With DD-r²SCANH with spin-orbit coupling, we obtain for Ac<sub>2</sub>Th<sub>2</sub>O<sub>6</sub>Te in I4/mmm a calculated band gap of 3.4 eV.
Calculations on ZrCl<sub>4</sub> in I4<sub>1</sub>/amd with derived from perturbation theory for the dielectric response (r²SCAN) yield a largest principal refractive index of 2.20 and a largest principal Born charge of Zr of 5.90 e.
Calculations on BaCu<sub>2</sub>MnO<sub>6</sub> in R-3 with r²SCAN+U yield a density of 5.07 g/cm³ and an energy above competing phases of 22 meV/atom.
Calculations on NiGeTe in P2<sub>1</sub>/c with r2SCAN meta-GGA yield an energy of formation of -0.2 eV per atom.